Computed values

AgInSe2(103)/CuScO2(10-10)
functional: r2SCAN+rVV10
work of separation: 0.795 J/m²
shortest distance across: 2.19 Å
interface dipole: 1.25 eV

Fe2GeSiY (space group I4mm)
functional: r2SCAN meta-GGA
shear modulus: 66.6 GPa
Young's modulus: 169 GPa
Poisson ratio: 0.27
density: 6.20 g/cm³
hydrostatic bulk modulus: 120 GPa
universal anisotropy index: 0.33

Fe2Ga3 (space group P-3m1)
functional: r2SCAN meta-GGA
volume: 15 Å³ per atom

Zr2RhZn3 (space group R-3m)
functional: r2SCAN meta-GGA
bulk modulus: 135 GPa